Zr₂VCN₂ (P3̄m1) | DFT-PBEsol (remark: doubtful) | unit cell volume (Z = 1) 65.71 Å³
Ge3Sn3N8 (Cc) | DFT-PBE | unit cell volume 833.6 Å³ | number of formula units Z 4
CaZrTi₂O₇ (P1̄) | DFT-HSE06 | cell volume (44 atoms) 504.2 Å³
PbSi₄C (Imm2) | DFT-HSE06 | cell volume V 229.9 Å³ | number of formula units Z 2